Calculated properties

compound  space group  theory  minimum As–As interatomic distance [Å]  dNN(Ca–As) [Å]
monoclinic Ca5As8  C2/m, no. 12  r2SCAN+rVV10  2.38  3.00